Calculated properties

RPBE predicts that the (110) surface of Zr3Ga [P42/n, #86] has an energy of hydrogen adsorption with the revised Perdew–Burke–Ernzerhof (RPBE) functional of -0.77 eV. RPBE gives the (110) surface of MnFe3Al4 [I4/mmm, #139] (slab: large) an energy of hydrogen adsorption with the revised Perdew–Burke–Ernzerhof (RPBE) functional of -0.33 eV, an energy of sulfur adsorption with the revised Perdew–Burke–Ernzerhof (RPBE) functional of -1.69 eV and a RPBE adsorption energy difference E_ads(H) − E_ads(S) of 1.37 eV. RPBE predicts that the (001) surface of Zr2Ga5Te2 [I4/mmm] (slab: large) has an energy of hydrogen adsorption with the revised Perdew–Burke–Ernzerhof (RPBE) functional of 0.56 eV, a *CO adsorption energy ΔE from RPBE of -0.35 eV and a H adsorption energy minus CO adsorption energy (RPBE) of 0.91 eV. RPBE gives the (201) surface of Pd2Au5Zn [Pbam, #55] an energy of hydrogen adsorption with the revised Perdew–Burke–Ernzerhof (RPBE) functional of -0.01 eV, an energy of sulfur adsorption with the revised Perdew–Burke–Ernzerhof (RPBE) functional of -0.42 eV and a RPBE adsorption energy difference E_ads(H) − E_ads(S) of 0.40 eV. RPBE predicts that the (20-1) surface of Sr2CuZn2 [C2/m] (remark: relaxed again to a volume 10% larger than its try's) has an energy of hydrogen adsorption with the revised Perdew–Burke–Ernzerhof (RPBE) functional of -0.26 eV. RPBE predicts that the (0001) surface of Zn2Hf4N3 [P-3m1, #164] (slab: large) has an energy of hydrogen adsorption with the revised Perdew–Burke–Ernzerhof (RPBE) functional of -0.28 eV. RPBE gives the (100) surface of CuCdAuSiSe2S2 [P21, #4] an energy of hydrogen adsorption with the revised Perdew–Burke–Ernzerhof (RPBE) functional of 1.09 eV.